Sr5Ti2N6 in C2/c, interstitial Ti / r2SCAN with HSE06 band edges (remark: further charges may be stable) / ε(+4/+3) − Ev: 1.59 eV / Ec − ε(+4/+3): 1.00 eV / ε(+3/+2) − Ev: 1.78 eV / Ec − ε(+3/+2): 0.81 eV / ε(+2/+1) − Ev: 2.20 eV
C16H4Cl4N4 in P-1, external pressure of 6 GPa / HSE06+D3 / calculated bandgap: 2.22 eV
KNa2TiCl6 in P1 / r2SCAN+U+rVV10 / conduction-band density-of-states effective mass: 9.8 m0 / Nc at 300 K: 7.7e+20 cm⁻³ / energy of the next same-spin conduction band above the lowest conduction band: 0.02 eV / E_CBM(opposite spin) − E_CBM: 0.64 eV / hole mass: 14 m0 / hole DOS effective mass: 6.7 m0
Eu2VO8S in I-4m2 / r2SCAN / free-carrier plasma frequency: 0.13 eV / Fermi-surface rms average of vF: 0.08 ×10⁵ m/s / ρ·λ: 265 ×10⁻¹⁶ Ω m² / minimum plasma frequency: 0.09 eV / largest principal plasma frequency: 0.15 eV / product of resistivity and electron mean free path along the most favourable axis: 216 ×10⁻¹⁶ Ω m²
AgPdN2 in R-3m / PBEsol (remark: doubtful) / room-temperature resistivity: 124.9 μΩ cm
Ga2Pd2Ca in P4/nmm / r2SCAN / free-carrier plasma frequency: 4.67 eV / Fermi-surface rms average of vF: 5.64 ×10⁵ m/s / ρ·λ: 13.8 ×10⁻¹⁶ Ω m² / minimum plasma frequency: 4.17 eV / largest principal plasma frequency: 4.90 eV / product of resistivity and electron mean free path along the most favourable axis: 11.8 ×10⁻¹⁶ Ω m²
ScH2Br3 in P63/mmc / r2SCAN+rVV10 / electron effective mass in the ab plane: 2.7 m0 / me* along c: 0.54 m0
V3Ba2O9 in P21 / r2SCAN / density: 4.54 g cm⁻³ / formation energy ΔEcp relative to the most competing phases: 3 meV/atom / cohesive energy: 6.08 eV atom⁻¹